Calculations on NaBaAsS₃ (P2₁/c, #14) with r²SCAN+rVV10 yield a unit cell volume (Z = 4) of 620.9 Å³. Calculations on LaAuSb₂ (P4/nmm, #129) with r2SCAN yield a cell volume V (Z = 2) of 212.1 Å³. With r²SCAN+rVV10, we obtain for Tl₂UBr₅Cl (I4mm, #107) a unit cell volume (18 atoms) of 600.7 Å³. Calculations on Al₂Mo (P4/mmm, #123) with PET-OMat-S (machine-learned potential) yield a cell volume of 57.42 Å³, a number of formula units Z of 1 and a volume per atom of 19.14 Å³. Calculations on La2Pd8Sb (Amm2) with r2SCAN yield a volume of the conventional unit cell (Z = 2) of 435.8 Å³ and a volume per atom of 19.81 Å³. Calculations on C₈H₁₄O₄ (P1, #1) with rVV10 yield a unit cell volume of 210.3 Å³ and a number of formula units Z of 1. Calculations on Na26Li2Mg24RhBi25 (P2) with r²SCAN+rVV10 yield a cell volume (Z = 1) of 2184 Å³ and a volume per atom of 28.00 Å³. Calculations on Sc₃N₂ (R-3m, #166) with LDA yield a cell volume (hexagonal axes) of 203.9 Å³ and a number of atoms in the cell of 15. With r2SCAN, we obtain for Ba₈HfIr₄Ta₃O₂₄ (Pm-3m, #221) a cell volume (40 atoms) of 537.6 Å³. With PET-OMat-S (machine-learned potential), we obtain for VW4Si10 (Fmmm) a unit cell volume of 812.9 Å³ and a number of atoms in the cell of 60. Calculations on Zn₂GeTe₄ (I-4, #82) with r²SCAN+rVV10 yield a unit-cell volume of 414.3 Å³ and a number of atoms in the cell of 14. With PBE, we obtain for FeCoP (Pnma, #62) a unit cell volume of 130.4 Å³ and a number of atoms in the cell of 12. With r²SCAN+rVV10, we obtain for Ge2Se3 (Pnma) a conventional cell volume of 473.2 Å³ and a number of formula units Z of 4. Calculations on Ba2TiSnO6 (Fm-3m) with CHGNet 0.3.0 (machine-learned potential) yield a cell volume of 555.5 Å³ and a number of atoms in the cell of 40. Calculations on Ca7Ge4Cl28 (P-1) with r²SCAN+rVV10 yield a volume of the unit cell of 1153 Å³ and a number of formula units Z of 1. Calculations on Hf₂As (P4/nmm, #129) with r2SCAN yield a volume of the unit cell (6 atoms) of 113.9 Å³. With PBE, we obtain for InGa₄AlAs₆ (P3m1, #156) a cell volume of 296.2 Å³ and a number of atoms in the cell of 12. With HSE06, we obtain for MgWN₂ (R3m, #160) a conventional cell volume (hexagonal axes) of 116.2 Å³ and a number of formula units Z of 3. Calculations on InSb-IV (Cmcm) with PBEsol yield a unit-cell volume (24 atoms) of 648.2 Å³. With SevenNet-l3i5+D3(BJ) (machine-learned potential), we obtain for KAgN₂O₄ (Cm, #8) a volume of the conventional unit cell of 265.6 Å³ and a number of formula units Z of 2. Calculations on CaSnCl₄ (C2/m, #12) with r²SCAN+rVV10 yield a unit cell volume of 341.2 Å³, a number of formula units Z of 2 and a volume per atom of 28.44 Å³. With r2SCAN, we obtain for Mg₃Cu₂Al (Fd-3m, #227) a conventional cell volume of 1589 Å³, a number of formula units Z of 16 and a volume per atom of 16.55 Å³. With HSE06, we obtain for ZrTiNbAu (P4mm) a volume of the unit cell (Z = 1) of 73.98 Å³. Calculations on Zr₃TiPd₂ (Cmmm, #65) with r2SCAN yield a unit cell volume of 230.5 Å³ and a number of formula units Z of 2. Calculations on Rb₂NiF₅ (P4/mmm, #123) with HSE06 yield a volume of the unit cell (8 atoms) of 149.3 Å³. With HSE06, we obtain for In5Ge (Cmmm) (remark: doubtful: it relaxed to a cell whose proportions differ from the given one's by over 8%) a cell volume of 304.5 Å³ and a number of formula units Z of 2. With OFR2, we obtain for La₃LuAu₄O₄ (I4mm, #107) a unit cell volume of 458.2 Å³ and a number of formula units Z of 2. With r2SCAN, we obtain for Y5Ni19 (R-3m) a cell volume V (hexagonal axes) of 984.2 Å³ and a number of formula units Z of 3. Calculations on Mg₄Co₂NiZn (R-3m, #166) with PBEsol yield a unit cell volume (hexagonal axes) of 338.9 Å³, a number of formula units Z of 3 and a volume per atom of 14.12 Å³. With HSE06, we obtain for CuGeBi (P3m1, #156) a cell volume of 65.09 Å³, a number of formula units Z of 1 and a volume per atom of 21.70 Å³. Calculations on ScNi3Be2 (P6/mmm) with r2SCAN yield a unit-cell volume (Z = 1) of 68.04 Å³. Calculations on NaLi₂PH₂ (Pmc2₁, #26) with r²SCAN+rVV10 yield a unit cell volume (Z = 2) of 154.0 Å³.